Simulation summary

Task: estimate the PBE result for Ag2O8ReTc (I-4).
Answer: cell volume 356.1 Å³ and number of formula units Z 2